DFT results

Compound	Symmetry	Functional	Result
AgSeS2O8	C2/m	r2SCAN+rVV10	cell volume V 322.3 Å³; number of atoms in the cell 24
tetragonal PdPbF<sub>4</sub>	I4/mcm	r2SCAN+rVV10	cell volume (24 atoms) 368.9 Å³
perovskite PdCaH<sub>3</sub>	-	DFT (r2SCAN)	unit-cell volume 50.82 Å³; number of formula units Z 1
tetragonal AlAu<sub>5</sub>Li	P4/mmm	DFT (PBEsol)	unit cell volume 118.3 Å³; number of formula units Z 1
monoclinic NiPtCo<sub>6</sub>	C2/m	EAM (force field)	unit cell volume 183.0 Å³; number of atoms in the cell 16; volume per atom 11.44 Å³
cubic InPt<sub>2</sub>Dy	Fm-3m	DFT (PBE)	cell volume 315.2 Å³; number of atoms in the cell 16
orthorhombic HfNa<sub>2</sub>Cs<sub>2</sub>S<sub>4</sub>	C222	PET-MAD-S 1.6 (machine-learned potential)	cell volume (18 atoms) 606.3 Å³; volume per atom 33.69 Å³
NiHfO3	R3c	r2SCAN+U	unit cell volume (hexagonal axes) 337.2 Å³; number of atoms in the cell 30; volume per atom 11.24 Å³
rhombohedral In<sub>2</sub>NaKBr<sub>6</sub>	R3	r2SCAN+rVV10	conventional cell volume (hexagonal axes) 1005 Å³; number of atoms in the cell 30; volume per atom 33.50 Å³
NaLaSn6	Fm-3m	DFT (r2SCAN)	cell volume V (Z = 4) 867.8 Å³
YTaIr2Sb2	Pmn21	PET-OMAD-S+D3(BJ) (machine-learned potential)	volume of the unit cell 245.9 Å³; number of atoms in the cell 12
trigonal Al<sub>2</sub>LuLaO<sub>6</sub>	P-3m1	MACE-MPA-0+D3(BJ) (machine-learned potential)	unit cell volume (Z = 1) 122.2 Å³
SrGe2Se3	Immm	OFR2	cell volume V (12 atoms) 296.2 Å³
orthorhombic Co<sub>4</sub>FeRu	Pmmm	SevenNet-0 (machine-learned potential)	cell volume (6 atoms) 66.85 Å³
rhombohedral ZrY<sub>6</sub>N<sub>7</sub>	R-3	DFT (r2SCAN)	cell volume (hexagonal axes, 42 atoms) 595.1 Å³
orthorhombic Sr<sub>2</sub>SCl<sub>2</sub>	Ibam	DFT (PBE)	volume of the conventional unit cell (Z = 4) 678.9 Å³